| Compound | Space group | Functional | Result |
|---|---|---|---|
| BaNi2In | P63/mmc | r²SCAN | conventional cell volume 186.7 Å³; number of atoms in the cell 8 |
| Ni4GeSi | Pmc21 | GGA-PBEsol | conventional cell volume 132.6 Å³; number of formula units Z 2 |
| V4CrFe3 | C2 | HSE | conventional cell volume 184.5 Å³; number of formula units Z 2; volume per atom 11.53 Å³ |
| InGaS2 | I4/mcm | GGA-PBEsol | conventional cell volume 356.4 Å³; number of atoms in the cell 16; volume per atom 22.27 Å³ |